DFT results

## YHf4N4 [I4/m]
r2SCAN results
volume of the conventional unit cell (18 atoms): 242.5 Å³

## WNi2 [P6/mmm]
HISS results
volume of the conventional unit cell: 35.39 Å³
number of formula units Z: 1

## Zr3Ti6CN2 [C2/m]
TM results
volume of the conventional unit cell: 366.6 Å³
number of formula units Z: 2
volume per atom: 15.28 Å³

## CuVO4 [Imma]
r²SCAN+U results
volume of the conventional unit cell (24 atoms): 260.9 Å³
volume per atom: 10.87 Å³